Computed values

Measurements on AgCl (Fm-3m) find an electron mass of 0.43 m_e (polaron mass, cyclotron resonance). DFT-r2SCAN gives B1 silver chloride an electron effective mass m* of 0.29 m_0.